First-principles data

Compound	Symmetry	Case	Method	Remark	Result
SrCuO2	Cmcm	Re replacing Cu (ReCu), sublattice concentration 1/8	PET-OMat-S (machine-learned potential)	-	substitution energy E_sub 0.37 eV
La4Ag3Sn	I4/mmm	-	r²SCAN	-	imaginary part of the interband dielectric function at 0.5 eV 65; imaginary part of the interband dielectric function at 0.75 eV 43; imaginary part of the interband dielectric function at 1 eV 27; imaginary part of the interband dielectric function at 1.25 eV 27; imaginary part of the interband dielectric function at 1.5 eV 23; imaginary part of the interband dielectric function at 2 eV 14
Cd3Te2S	P3m1	-	r²SCAN+rVV10	without LO-TO splitting	highest optical phonon frequency at Γ 267 cm^-1
PtCu4	I4/m	-	HSE06	-	wavenumber of the lowest-lying optical phonon at the Brillouin zone centre (negative if imaginary) 126.8 cm^-1